Simulation summary

Al7 C3 N3 (#186), at 300 K; DFT (r2SCAN); median phonon mean free path for heat conduction 60 nm; median vg of heat-carrying phonons 5.1 km s⁻¹; median relaxation time of heat-carrying phonons 11 ps
Bi3 La3 Se1 Te2 Y3 (#8), at 2 GPa; DFT (r2SCAN); lowest zone-center optical phonon frequency (negative if imaginary) 51.72 1/cm